Compound; Space group; Functional; Density [g/cm³]
Y₂Pd₄CuAs₃; P4̄m2; r2SCAN; 8.20